With r2SCAN, we obtain for Zr4Mn7Ge6 in Im-3m an energy above hull of 98 meV/atom, a cohesive energy of 4.50 eV/atom, a states at Fermi level of 0.57 per eV per atom, an unenhanced Sommerfeld coefficient of 22.8 mJ/(mol K²) and a density of 7.27 g/cm³. With r2SCAN, we obtain for MgRhCuIn in F-43m an energy above hull of 61 meV/atom, a cohesive energy of 3.69 eV/atom, a states at Fermi level of 0.41 per eV per atom, an unenhanced Sommerfeld coefficient of 3.92 mJ/(mol K²) and a density of 8.10 g/cm³. With r2SCAN, we obtain for CuAuSi2 in P2/m an energy above hull of 48 meV/atom, a cohesive energy of 4.15 eV/atom, a states at Fermi level of 0.13 per eV per atom, an unenhanced Sommerfeld coefficient of 1.24 mJ/(mol K²), a density of 7.64 g/cm³ and a formation energy with spin-orbit coupling of 0.003 eV/atom. With r2SCAN, we obtain for La2YRu in Pnma an energy above hull of 50 meV/atom, a cohesive energy of 4.80 eV/atom, a states at Fermi level of 0.98 per eV per atom, an unenhanced Sommerfeld coefficient of 9.28 mJ/(mol K²) and a density of 6.58 g/cm³. Calculations on Hf3Ru4Al in R-3m with r2SCAN yield an energy above hull of 0.0 meV/atom, a cohesive energy of 6.83 eV/atom, a states at Fermi level of 0.37 per eV per atom, an unenhanced Sommerfeld coefficient of 7.04 mJ/(mol K²), a density of 12.56 g/cm³ and a formation energy with spin-orbit coupling of -0.856 eV/atom. Calculations on La2MgNi4As3 in P-4m2 with r2SCAN yield an energy above hull of 91 meV/atom, a cohesive energy of 4.49 eV/atom, a states at Fermi level of 0.61 per eV per atom, an unenhanced Sommerfeld coefficient of 14.3 mJ/(mol K²) and a density of 7.35 g/cm³. With r2SCAN, we obtain for MgNi6Si4 in P-6m2 an energy above hull of 24 meV/atom, a cohesive energy of 4.88 eV/atom, a states at Fermi level of 0.32 per eV per atom, an unenhanced Sommerfeld coefficient of 8.4 mJ/(mol K²) and a density of 6.13 g/cm³. Calculations on La2Ir4InSi3 in P-4m2 with r2SCAN yield an energy above hull of 75 meV/atom, a cohesive energy of 6.22 eV/atom, a states at Fermi level of 0.55 per eV per atom, an unenhanced Sommerfeld coefficient of 13.0 mJ/(mol K²), a density of 11.16 g/cm³ and a formation energy with spin-orbit coupling of -0.934 eV/atom.